Simulation summary

* Hf3ZrBe2Ge2Te2 in P-6m2: r2SCAN+rVV10 unit-cell volume 181.8 Å³, number of formula units Z 1, volume per atom 18.18 Å³